Simulation summary

* Co4 Mo1 Ta1 [P-3m1]: EAM (force field) volume of the conventional unit cell (12 atoms) 156.2 Å³